According to MACE-MPA-0 (machine-learned potential), Nb5VIn2 in I4/mmm has a volume of the conventional unit cell (Z = 2) of 297.5 Å³.